crystal & symmetry & case & method & remark & result \\
\hline
La2CuAsS5 & Cmc21 & - & r2SCAN & - & normalized first moment of the occupied As 4s projected density of states about the VBM -10.39 eV; 4p-projected electron count per As site in the occupied bands 2.5; 3p-projected electron count per S site in the occupied bands 4.6; normalized first moment of the occupied S 3p projected density of states about the VBM -3.23 eV \\
AlTi$_2$Se$_4$ & Pm & - & r2SCAN+rVV10 & - & sliding energy barrier 1.22 meV/Å²; sliding barrier ΔE$_{slide}$ (larger value if there are two inequivalent gaps) 1.22 meV/Å² \\
Hg$_2$Zn$_8$S$_2$Te$_5$Se$_3$ & C2 & - & PBEsol & - & absorption edge at α = 10 μm⁻¹ 1.752 eV; 589 nm reflectivity 30.24 %; index of refraction at 589 nm 3.346; Im(ñ) at 589 nm 0.546; index of refraction at 193 nm 1.720; Im(ñ) at 193 nm 2.404 \\
Fe3Ge2 & P-6m2 & - & r2SCAN & - & 3d-projected electron count per Fe site in the occupied bands 6.8; normalized first moment of the occupied Fe 3d projected density of states about E$_F$ -2.78 eV; 4s-projected electron count per Ge site in the occupied bands 1.5; normalized first moment of the occupied Ge 4s projected density of states about E$_F$ -9.42 eV; 4p-projected electron count per Ge site in the occupied bands 3.1; normalized first moment of the occupied Ge 4p projected density of states about E$_F$ -3.92 eV \\
NiH$_3$IO$_6$·6H$_2$O & Pc & - & r2SCAN+rVV10 & - & site-resolved magnetic moment (Ni) 1.70 Bohr magnetons \\
YZn$_4$Ga & Cmmm & - & PBEsol & - & average volume per atom 16.6 Å^3/atom \\
bcc lithium(111) on top of rhombohedral yttrium oxyfluoride (0001) & - & - & r2SCAN+rVV10 & this method failed a lab check: work of separation & work of separation W$_{sep}$ 0.47 J m⁻² \\
Ba2SbBr & C2/c & - & r2SCAN+rVV10 & - & hull distance 24 meV/atom; E$_{coh}$ 3.98 eV atom⁻¹; density 4.75 g/cc; ΔH$_f$ (incl. SOC) -1.798 eV atom⁻¹ \\
Rb2Mn3Se4 & Ibam & at 300 K & r2SCAN+rVV10 & - & force from third-order IFCs as % of that from second-order IFCs at classical thermal displacements 24; percentage of the inverse lifetime of heat-carrying phonons due to four-phonon collisions 17; Wigner coherence term as a percentage of total κ$_L$ 10 \\
CaCu$_4$Sb$_2$ & R$\bar{3}$m & - & r2SCAN & - & average volume per atom 18.3 Å^3/atom \\
La2YRhPd2Sn3 & Amm2 & - & r2SCAN & - & orbital-resolved DOS at E$_F$ for La 5d (eV⁻¹ per La atom) 0.46; orbital-resolved DOS at E$_F$ for La 4f (eV⁻¹ per La atom) 0.053; orbital-resolved DOS at E$_F$ for Y 4d (eV⁻¹ per Y atom) 0.42; orbital-resolved DOS at E$_F$ for Rh 4d (eV⁻¹ per Rh atom) 0.27; orbital-resolved DOS at E$_F$ for Pd 4d (eV⁻¹ per Pd atom) 0.10; orbital-resolved DOS at E$_F$ for Sn 5s (eV⁻¹ per Sn atom) 0.015 \\
WO$_2$(SeO$_3$) & Cc & holes & r2SCAN + SOC & - & S at carrier concentration 1e+18 cm⁻³ and T = 900 K 777 uV/K; S at carrier concentration 1e+19 cm⁻³ and T = 900 K 578 uV/K; S at carrier concentration 1e+20 cm⁻³ and T = 900 K 380 uV/K; S at carrier concentration 1e+21 cm⁻³ and T = 900 K 185 uV/K \\
monoclinic neodymium disulfide (100) on cubic boron arsenide (110) & - & - & r2SCAN+rVV10 with HSE06 band edges & 4f levels left out & ΔE$_v$ (NdS$_2$ relative to BAs) -0.90 eV; ΔE$_c$ (NdS$_2$ relative to BAs) -1.64 eV \\
La$_2$YAg$_2$Al$_7$ & R$\bar{3}$m & - & r2SCAN & - & elastic constant C$_{11}$ 143 GPa; elastic constant C$_{12}$ 40.5 GPa; elastic constant C$_{13}$ 52.7 GPa; elastic constant C$_{33}$ 159 GPa; elastic constant C$_{44}$ 52.5 GPa; elastic constant C$_{14}$ -5.4 GPa \\
CsMnO$_2$ & C2/c & - & r2SCAN+U shifted to the HSE06 gap & - & long-wavelength index of refraction 1.75; ε$_∞$ 3.07; index of refraction at 589 nm 1.80; static electronic birefringence 0.253; birefringence at 589 nm 0.291; Abbe number 23 \\
P-43m Cu3TaS4(110) on Fdd2 Sr3P4(010) & - & - & r2SCAN+rVV10 with HSE06 band edges & - & ΔE$_v$ (Cu$_3$TaS$_4$ relative to Sr$_3$P$_4$) -1.47 eV; ΔE$_c$ (Cu$_3$TaS$_4$ relative to Sr$_3$P$_4$) -0.12 eV \\